DFT results

formula; functional; unit-cell volume (2 atoms) [Å³]
hexagonal close-packed strontium; r2SCAN; 114.2